Computed values

CrOSe [C2/m] | r2SCAN meta-GGA | energy above hull: 190 meV/atom | cohesive energy: 4.35 eV/atom | density: 5.23 g/cm³
Sn2Ca3Si4O14 [C2/c] | r2SCAN meta-GGA | mean Bader charge (Ca): 1.66 e | mean Bader charge (Sn): 2.01 e | mean Bader charge (Si): 3.31 e | mean Bader charge (O): -1.59 e
AgY5Se8 [I-4], +1.12% shear strain between [001] and [100] | r2SCAN meta-GGA | theoretical smallest direct gap: 2.102 eV
YBa5 [P4/mmm] | r2SCAN meta-GGA | mean Bader charge (Ba): 0.20 e | mean Bader charge (Y): -0.98 e
CrLaSbO6 [Cc] | r²SCAN+U | rms displacement at 298 K (La, a): 0.093 Å | rms displacement at 298 K (La, b): 0.090 Å | rms displacement at 298 K (La, c): 0.068 Å | rms displacement at 298 K (Cr, a): 0.063 Å | rms displacement at 298 K (Cr, b): 0.065 Å | rms displacement at 298 K (Cr, c): 0.078 Å
Ni4Cu3CaO12 [Im-3] | r²SCAN+U | electrons per atom (filled shells, Cu 3d): 9.1 | band centre from the Fermi level (filled shells, Cu 3d): -4.12 eV | electrons per atom (filled shells, Ni 3d): 8.0 | band centre from the Fermi level (filled shells, Ni 3d): -3.78 eV | electrons per atom (filled shells, O 2p): 5.0 | band centre from the Fermi level (filled shells, O 2p): -3.30 eV
L12 Ni3Fe | r2SCAN meta-GGA | plasma frequency: 6.97 eV | rms Fermi velocity: 5.80 ×10⁵ m/s | resistivity times mean free path: 8.19 ×10⁻¹⁶ Ω m² | spin polarisation of current: 72 %
Ba2ZrMnO6 [Fm-3m] | HSE06 hybrid DFT (remark: not the ground state) | density: 6.591 g/cm³ | mean distance to the nearest neighbour: 2.127 Å | lattice constant a: 8.046 Å | mean distance from Ba to its 12 nearest neighbours: 2.846 Å